BaIn<sub>2</sub>P<sub>2</sub> (P2<sub>1</sub>/m) (T = 300 K) was studied in r2SCAN+rVV10, where its phonon frequency below which 50% of the heat is carried equals 43 1/cm and its phonon frequency below which 90% of the heat is carried equals 100 1/cm.